First-principles data

| crystal | space group | experiment | functional | remark | result |
|---|---|---|---|---|---|
| Bi2OSr5Te | P4/mmm | - | HSE06 | - | calculated density 5.521 g/cm³; ⟨dNN⟩ 2.996 angstrom; lattice parameter a 4.974 angstrom; lattice parameter c 12.16 angstrom; ⟨dNN⟩ (Te site, 2-fold coordination) 3.210 angstrom |
| iron carbide | R-3c | Fe3C (Pnma): density 7694 kg/m³ (298 K) | r²SCAN | - | calculated density 7.299 g/cm³; ⟨dNN⟩ 1.933 angstrom; lattice parameter a 4.648 angstrom; lattice parameter c 13.10 angstrom; ⟨dNN⟩ (Fe site, 2-fold coordination) 1.933 angstrom |
| thallium(I) orthoborate | P6_3/m | - | r²SCAN | - | calculated density 7.94 g/cm³; decomposition energy (negative if stable) -44 meV/atom; cohesive energy Ec 4.45 eV atom⁻¹ |
| amorphous Si75Y17Al8 oxynitride with 52% N | - | - | r²SCAN+rVV10 | a learned potential made the glass | mass density (ρ) 3.267 g/cm³; Young's modulus E 151.915 GPa; average cation CN 4.379; mean bond length ⟨d⟩ 1.869 angstrom; ΔEf -2.079 eV atom⁻¹ |
| BaMg5Sn2 | Immm | - | r²SCAN | - | calculated density 3.77 g/cm³; decomposition energy (negative if stable) 23 meV/atom; cohesive energy Ec 2.47 eV atom⁻¹; total DOS at the Fermi energy 0.23 per eV per atom |
| CoO6SnW | P-42_1m | - | r²SCAN+U+rVV10 | - | calculated density 7.48 g/cm³; decomposition energy (negative if stable) 32 meV/atom |
| Al2OY4 | I4/mmm | - | r²SCAN+rVV10 | - | calculated density 4.22 g/cm³; decomposition energy (negative if stable) 78 meV/atom; cohesive energy Ec 5.10 eV atom⁻¹; total DOS at the Fermi energy 0.35 per eV per atom |
| a-In-Mg-O (cation ratio In:Mg = 72:28) | - | - | r²SCAN+rVV10 | a learned potential made the glass | mass density (ρ) 6.060 g/cm³; Young's modulus E 111.919 GPa; average cation CN 5.356; mean bond length ⟨d⟩ 2.125 angstrom; ΔEf -2.032 eV atom⁻¹ |
| Zr3Pd3Al2 | P63/mcm | - | r²SCAN | - | calculated density 7.52 g/cm³; decomposition energy (negative if stable) 28 meV/atom; cohesive energy Ec 5.31 eV atom⁻¹; total DOS at the Fermi energy 0.68 per eV per atom |
| Ni4Sn2Sr | I4/mcm | - | r²SCAN | - | calculated density 7.84 g/cm³; decomposition energy (negative if stable) 18 meV/atom; cohesive energy Ec 4.11 eV atom⁻¹; total DOS at the Fermi energy 0.66 per eV per atom |
| γ-dicalcium silicate | - | density 2.97 g/cm³ (γ (shannonite)) | r²SCAN+rVV10 | - | calculated density 3.01 g/cm³; decomposition energy (negative if stable) -21 meV/atom; cohesive energy Ec 6.32 eV atom⁻¹ |
| amorphous Si81B19 oxynitride with 31% N | - | - | r²SCAN+rVV10 | a learned potential made the glass | mass density (ρ) 2.443 g/cm³; Young's modulus E 108.876 GPa; average cation CN 3.794; mean bond length ⟨d⟩ 1.630 angstrom; ΔEf -2.213 eV atom⁻¹ |